We ran r2SCAN on Zn₂PN₃ (No. 64) and found that its cell volume (48 atoms) is 483.1 Å³.
When sulvanite Cu₃NbS₄ (No. 215) is calculated with LDA, the unit-cell volume is 153.4 Å³, the number of atoms in the cell is 8 and the volume per atom is 19.18 Å³.
When Al₂CoCu (No. 123) is calculated with LDA, the cell volume is 46.53 Å³ and the number of formula units Z is 1.
We ran r2SCAN on Pt₇Ir (No. 225) and found that its conventional cell volume (Z = 4) is 484.7 Å³ and its volume per atom is 15.15 Å³.
We ran PBEsol on SrCaCuGa (Amm2) and found that its cell volume V is 213.7 Å³ and its number of formula units Z is 2.
When AuSO4 (I-4) is calculated with PBEsol, the unit-cell volume (Z = 2) is 161.9 Å³ and the volume per atom is 13.49 Å³.
When NaBeN (P4/nmm) is calculated with r²SCAN+rVV10, the cell volume is 55.08 Å³, the number of formula units Z is 2 and the volume per atom is 9.180 Å³.
When InGaAl₂O₆ (No. 146) is calculated with r2SCAN, the conventional cell volume (hexagonal axes) is 308.0 Å³, the number of formula units Z is 3 and the volume per atom is 10.27 Å³.